Within r2SCAN with HSE06 band edges, an In vacancy (VIn) in In2(CN2)3 (R-3c) is found to have a zero phonon line (electron capture at charge -2) of 1.05 eV, a relaxation energy (electron capture at charge -2) of 0.90 eV, a mean phonon energy (electron capture at charge -2) of 64 meV, a lower bound on the Huang Rhys factor (electron capture at charge -2) of 14.0 and a classical barrier to nonradiative capture (electron capture at charge -2) of 0.01 eV.
Within r2SCAN with HSE06 band edges, a H vacancy (VH) in Sr2MgH6 (P-3m1) is found to have a zero phonon line (hole capture at charge 0) of 2.56 eV, a relaxation energy (hole capture at charge 0) of 0.95 eV, a mean phonon energy (hole capture at charge 0) of 85 meV, a lower bound on the Huang Rhys factor (hole capture at charge 0) of 11.2, a classical barrier to nonradiative capture (hole capture at charge 0) of 0.69 eV and an emission peak if radiative (hole capture at charge 0) of 1.62 eV.
Within r2SCAN with HSE06 band edges, B at the Si position (BSi) in andalusite (Al2SiO5) is found to have a zero phonon line (electron capture at charge 0) of 4.59 eV, a relaxation energy (electron capture at charge 0) of 1.69 eV, a mean phonon energy (electron capture at charge 0) of 83 meV, a lower bound on the Huang Rhys factor (electron capture at charge 0) of 20.2, a classical barrier to nonradiative capture (electron capture at charge 0) of 1.25 eV and an emission peak if radiative (electron capture at charge 0) of 2.90 eV.
Within HSE06, an As vacancy (VAs) in GeAsSe (Pnna) is found to have a zero phonon line (electron capture at charge 0) of 1.30 eV and a mean phonon energy (electron capture at charge 0) of 17 meV.
As at the Ge position (AsGe) in GeSiS3 (P21/c) was studied in r2SCAN+rVV10 with HSE06 band edges, where its zero phonon line (hole capture at charge 0) equals 1.57 eV, its relaxation energy (hole capture at charge 0) equals 1.33 eV, its mean phonon energy (hole capture at charge 0) equals 17 meV, its lower bound on the Huang Rhys factor (hole capture at charge 0) equals 79.4 and its classical barrier to nonradiative capture (hole capture at charge 0) equals 0.01 eV.
Within r2SCAN+rVV10 with HSE06 band edges, Te on I's site in α-TiNI (Pmmn) (remark: further charges may be stable) is found to have a zero phonon line (hole capture at charge -1) of 0.37 eV, a relaxation energy (hole capture at charge -1) of 0.25 eV, a mean phonon energy (hole capture at charge -1) of 40 meV, a lower bound on the Huang Rhys factor (hole capture at charge -1) of 6.3 and a classical barrier to nonradiative capture (hole capture at charge -1) of 0.01 eV.
Within r2SCAN with HSE06 band edges, a Be self-interstitial (Be_i) in wurtzite BeSe is found to have a zero phonon line (hole capture at charge 0) of 2.42 eV, a relaxation energy (hole capture at charge 0) of 1.82 eV, a mean phonon energy (hole capture at charge 0) of 36 meV, a lower bound on the Huang Rhys factor (hole capture at charge 0) of 50.5 and a classical barrier to nonradiative capture (hole capture at charge 0) of 0.05 eV.
A Mg vacancy (VMg) in BaMgAsF (P4/nmm) was studied in r2SCAN with HSE06 band edges (remark: further charges may be stable), where its zero phonon line (electron capture at charge -1) equals 1.45 eV.